Simulation summary

Task: estimate the r2SCAN shifted to the HSE06 gap result for K1 Se8 V5 (Cm, No. 8).
Answer: zero-frequency electronic refractive index 3.60, high-frequency relative permittivity 12.9, n(589 nm) 3.06, birefringence Δn at long wavelengths 0.168, 589 nm birefringence 0.340 and photon energy hν at the 1 per micron onset of direct absorption 0.92 eV